r²SCAN gives Y4MgZn [P4/mmm] a formation enthalpy of -0.1 eV/atom.
r²SCAN gives tetragonal intermetallic Zr2Zn3 [P4/mbm, no. 127] a bulk modulus B0 of 113 GPa.
r2SCANh gives monoclinic Ga2Al2Sb3As [C2, no. 5] a magnetic moment per atom of 0.0 μB per atom.
r2SCAN with spin–orbit coupling gives electrons as charge carriers in tetragonal intermetallic RuAl2 [I4/mmm, no. 139] (remark: The undoped crystal's own electrons and holes change the coefficient by 10 μV/K or more up to 10²⁰ per cm³ at 300 K, up to 10²¹ at 600 K and up to 10²¹ at 900 K, and the second set's often at heavier doping and lower temperature too. Those values, of which some even have their sign reversed, hang on the overlap, and on giving electrons and holes the same relaxation time. HSE06 gives these bands a gap of 0.45 eV) a Seebeck coefficient S at T = 900 K and doping concentration 1e+18 cm⁻³ of 63 μV/K, a Seebeck coefficient S at T = 900 K and doping concentration 1e+19 cm⁻³ of 60 μV/K, a Seebeck coefficient S at T = 900 K and doping concentration 1e+20 cm⁻³ of 33 μV/K and a Seebeck coefficient S at T = 900 K and doping concentration 1e+21 cm⁻³ of -139 μV/K.
r2SCAN+U gives triclinic Ni2CrV3(PO4)6 [P1, no. 1] a mean Bader charge on nickel atoms of 1.46 e, a mean Bader charge on chromium atoms of 2.02 e, a mean Bader charge on vanadium atoms of 2.24 e, a mean Bader charge on phosphorus atoms of 3.91 e and a mean Bader charge on oxygen atoms of -1.46 e.
r2SCAN+rVV10 gives cubic francium lithium gadolinium chloride Fr2LiGdCl6 [Fm-3m, no. 225] an abs(m_spin) on Gd (SOC) of 6.91 μB and a total spin magnetic moment with spin-orbit coupling of 6.97 μB per formula unit.
r²SCAN gives orthorhombic titanium tantalum boride TiTa4B6 [Cmmm, no. 65] a spectral width of the hyperbolic regime of 0.00 eV and a mean imaginary dielectric constant ε₂ due to interband transitions at wavelengths of 800 to 2500 nm of 39.
HSE06 with spin–orbit coupling gives the junction between AlxGa1−xAs (x = 0.4375) and GaAs, pseudomorphic on GaAs(110) an electron barrier from Al0.4375Ga0.5625As into GaAs of -0.370 eV, a hole barrier from Al0.4375Ga0.5625As into GaAs of -0.247 eV, a theoretical energy gap of Al0.4375Ga0.5625As of 1.921 eV and a theoretical energy gap of GaAs of 1.304 eV.